crystal, symmetry, system, measured, functional, remark, result
Ti6O2N, P-31m, -, -, DFT-r2SCAN, -, elastic constant (C11) 345 GPa; elastic constant (C12) 144 GPa; elastic constant (C13) 123 GPa; elastic constant (C33) 365 GPa; elastic constant (C44) 103 GPa; elastic constant (C15) 26.8 GPa
MgIr2S4, Fd-3m, interstitial H, -, "r2SCAN, against HSE06's band edges", -, "defect's donor level, below the conduction-band bottom 1.22 eV; defect's acceptor level, above the valence-band top 1.05 eV; defect's deepest level, from the nearer band edge 1.05 eV"
BaSrAg2O4, I4/mmm, -, -, DFT-r2SCAN, -, field gradient Vzz (Sr) -1.98 ×10²¹ V/m²; field gradient's asymmetry (Sr) 0.00; quadrupole coupling size (Sr) 14.6 MHz; highest NQR line (Sr) 2.44 MHz; field gradient Vzz (O) 16.1 ×10²¹ V/m²; field gradient's asymmetry (O) 0.25
MnIr3Zn2, Cmmm, -, -, DFT-r2SCAN, -, theoretical band gap 0.00 eV
Sc₃AuN, No. 221, -, -, DFT-r2SCAN, -, states at Fermi level with spin-orbit coupling 1.21 per eV per atom
Ba₃Rh₂MoO₉, No. 194, -, -, DFT-r2SCAN, -, "rms displacement at 298 K (Ba, c) 0.092 Å; rms displacement at 298 K (Ba, perpendicular to c) 0.080 Å; rms displacement at 298 K (Rh, c) 0.054 Å; rms displacement at 298 K (Rh, perpendicular to c) 0.056 Å; rms displacement at 298 K (Mo, c) 0.055 Å; rms displacement at 298 K (Mo, perpendicular to c) 0.057 Å"
P-4m2 AlInAs2(112) [zincblende (110)] on Pmc21 InGaN2(100) [wurtzite (11-20)], -, -, -, r2SCAN+rVV10 with HSE06 band edges, -, valence offset (film less substrate) 0.99 eV; conduction offset (film less substrate) 0.79 eV
MgHg3S4, P-43m, La on Hg's site, -, DD-RSH-CAM, -, transition level above valence band (+1/0) 1.71 eV; transition level below conduction band (+1/0) 0.00 eV
SnCdSe2, P3m1, -, -, B1WC, -, theoretical smallest direct gap 1.431 eV
Sb₂TeSe₂ (0001)/hexagonal CdSe (101̄0) heterojunction, -, -, -, r2SCAN+rVV10 with HSE06 band edges, -, valence offset (film less substrate) 0.71 eV
Sr₃BiN (110)/As₂Te₃ (001) heterojunction, -, -, -, r2SCAN+rVV10 with HSE06 band edges, -, valence offset (film less substrate) 0.456 eV; conduction offset (film less substrate) 0.515 eV
RbK₂Mn₂F₇, No. 139, -, -, r2SCAN+U, -, energy above hull 0.0 meV/atom; density 3.52 g/cm³
CaLaMnNbO₆, No. 7, -, -, r2SCAN+U and HSE06, signs depend on the cell's orientation, piezoelectric stress coefficient (e31) -0.23 C/m²; piezoelectric stress coefficient (e32) 0.14 C/m²; piezoelectric stress coefficient (e33) -0.36 C/m²; piezoelectric stress coefficient (e35) 0.31 C/m²
SrMnSO₆, No. 149, -, -, SevenNet-l3i5 (machine-learned potential), without LO-TO splitting, highest zone-center phonon 712 cm⁻¹
amorphous Hf51La49 oxide, -, -, -, r2SCAN+rVV10, a learned potential made the glass, harmonic heat capacity (100 K) 0.140 J/(g K); harmonic heat capacity (150 K) 0.199 J/(g K); harmonic heat capacity (200 K) 0.243 J/(g K); harmonic heat capacity (250 K) 0.274 J/(g K); harmonic heat capacity (300 K) 0.295 J/(g K); harmonic heat capacity (400 K) 0.322 J/(g K)
CsYBe2Br8, R-3, -, -, r2SCAN+SOC, -, valence spin splitting 0.00 meV; valence spin splitting coefficient α 0.00 eV Å; conduction spin splitting 0.00 meV; conduction spin splitting coefficient α 0.00 eV Å
ScHf2Pt9, P4/mmm, -, -, DFT-r2SCAN, -, colour CIELAB (L*) 79; colour CIELAB (a*) 5; colour CIELAB (b*) -3; colour CIELAB (C*) 6
(C6H12N10)Cl2, P-1, -, -, r2SCAN+rVV10, -, energy above hull 225 meV/atom; cohesive energy 4.30 eV/atom; density 1.64 g/cm³
Pd2PtAg, Cmmm, -, -, rev-vdW-DF2, -, density 13.82 g/cm³; energy above competing phases -5 meV/atom; states at Fermi level 1.08 per eV per atom
Y₂Ir₃ZnSi₄, No. 115, -, -, DFT-r2SCAN, -, states at Fermi level with spin-orbit coupling 0.45 per eV per atom; cohesive energy with spin-orbit coupling 5.69 eV/atom
TiNb₅Al₂, No. 115, -, -, vdW-DF2, -, density of states within about 0.2 eV of the Fermi level 1.657 states/eV per atom
Pd₂V₂O₇, No. 15, -, -, DFT-HSE06, -, theoretical least direct gap 2.70 eV; theoretical band gap with spin-orbit coupling 2.64 eV
C15 LuRh₂, -, "(100) slab, terminated by a half layer of Lu, with 2 Rh beneath", -, DFT-r2SCAN, -, work function 3.80 eV
LaPd₂Sn, No. 194, -, -, DFT-r2SCAN, -, absorption of a small sphere in water (400 to 700 nm) 20 μm²/μm³; absorption of a small sphere in water (700 to 1350 nm) 10 μm²/μm³
La₅Te₇, No. 12, -, -, r2SCAN+rVV10, -, formation energy -1.83 eV per atom
Au (111) on SrSb₂O₆ (101̄1), -, -, -, r2SCAN+rVV10, this method failed a lab check: work of separation, work of separation 0.892 J/m²
lead selenide (PbSe), No. 221, -, "PbSe (Fm-3m): Young's modulus = 64.8 GPa, Poisson's ratio = 0.28, density = 8.15 g/cm³ (300 K); PbSe (phase not stated): bulk modulus = 54.1 GPa (298 K, adiabatic); PbSe (rock salt, Fm-3m): shear modulus = 25.3 GPa (ultrasonic sound velocity)", r2SCAN+rVV10, -, shear modulus 17.0 GPa; Young's modulus 46.5 GPa; Poisson ratio 0.37; density 9.09 g/cm³; hydrostatic bulk modulus 57.6 GPa; universal anisotropy index 4.7
GaAl₃N₃As, No. 6, -, -, AM05, -, volume 13.2 Å³ per atom
CaAu6Al3, P1, -, -, DFT-r2SCAN, -, states at Fermi level with spin-orbit coupling 0.34 per eV per atom
Sr₂FeTaO₆, No. 225, -, -, DFT-PBEsol, not the ground state, lowest optical phonon at the zone centre (negative if imaginary) -130.8 cm⁻¹
Li₄SrIn₈, No. 139, -, -, DFT-r2SCAN, -, absorption of a small sphere in water (400 to 700 nm) 11 μm²/μm³; absorption of a small sphere in water (700 to 1350 nm) 3.0 μm²/μm³
LiAgAl₂Se₃Te, No. 1, -, -, PET-OMAD-S (machine-learned potential), -, bulk modulus 44 GPa